[SevenNet-0 (machine-learned potential)] Ge6SSe3Te2 (Pmm2): unit-cell volume (Z = 1) = 308.1 Å³
[r2SCAN] FeIr3Ni2 (P3m1): unit-cell volume (6 atoms) = 75.13 Å³
[PBE+D3(BJ)] Hf3TaSe8 (C2/m, monoclinic): unit cell volume (Z = 2) = 557.5 Å³
[HISS] Au3NbS3Te (R3m, rhombohedral): unit cell volume (hexagonal axes, 24 atoms) = 650.4 Å³, volume per atom = 27.10 Å³
[r2SCAN+rVV10] SbKrF7 (P21/c): unit cell volume = 560.5 Å³, number of formula units Z = 4
[r2SCAN] AlB2-type lutetium diboride: unit-cell volume = 33.34 Å³, number of atoms in the cell = 3, volume per atom = 11.11 Å³
[SevenNet-l3i5 (machine-learned potential)] SrRhO (P42/mmc, tetragonal) (remark: doubtful: it relaxed to a cell whose proportions differ from the given one's by over 8%): conventional cell volume = 112.2 Å³, number of formula units Z = 2
[PET-OMAD-S (machine-learned potential)] Ti3RuPd4 (P4/mmm, tetragonal): volume of the unit cell = 117.8 Å³, number of atoms in the cell = 8
[PBEsol] PbZn5SeTe5 (P3m1, trigonal): unit cell volume (Z = 1) = 350.4 Å³
[r2SCAN] Cs2Li2Br3Cl (P4mm, tetragonal): cell volume (8 atoms) = 260.2 Å³
[PET-OMat-S (machine-learned potential)] InGaMgO4 (R3m, rhombohedral): cell volume V (hexagonal axes) = 254.0 Å³, number of formula units Z = 3, volume per atom = 12.10 Å³
[PBEsol] SrLa2Te2F4 (I4/mmm, tetragonal): volume of the unit cell = 368.4 Å³, number of atoms in the cell = 18, volume per atom = 20.47 Å³
[PET-OMAD-S (machine-learned potential)] Sc4NiPd3Sb4 (P-43m, cubic): volume of the conventional unit cell (12 atoms) = 242.2 Å³
[MACE-MPA-0 (machine-learned potential)] Ba3Lu2O5Te (P4/mmm, tetragonal): conventional cell volume = 228.9 Å³, number of formula units Z = 1
[PET-OMat-S (machine-learned potential)] La2Cu2Sn (Cmmm, orthorhombic): volume of the conventional unit cell = 242.4 Å³, number of formula units Z = 2, volume per atom = 24.24 Å³
[PBEsol] ZrAuIn (P63mc, hexagonal): unit-cell volume = 122.4 Å³, number of formula units Z = 2
[r2SCAN+rVV10] NaAcPb2 (Fm-3m, cubic): cell volume = 510.4 Å³, number of atoms in the cell = 16, volume per atom = 31.90 Å³
[r2SCAN] Pd2RuSe2 (Ibam, orthorhombic): unit cell volume (20 atoms) = 340.0 Å³
[PET-MAD-S 1.6 (machine-learned potential)] Sc2TiRu3Si3 (Amm2): unit cell volume = 268.8 Å³, number of formula units Z = 2, volume per atom = 14.93 Å³
[PBEsol] Na3LiBe2F8 (C2/c): cell volume = 618.2 Å³, number of formula units Z = 4
[rev-vdW-DF2] BiSeI (bismuth selenoiodide) (P321, trigonal): unit cell volume = 1525 Å³, number of atoms in the cell = 42
[rigid-ion Morse (force field)] SrTiO3 (STO) (R3m, rhombohedral) (remark: doubtful: this method may have relaxed the cell to another structure than the given one): volume of the unit cell (hexagonal axes, 15 atoms) = 181.1 Å³
[HSE06] BaSr2Au3O6 (C2/m, monoclinic): volume of the unit cell (Z = 2) = 506.3 Å³
[PBEsol] NbRuPtAl (I-4m2): unit cell volume (Z = 2) = 119.2 Å³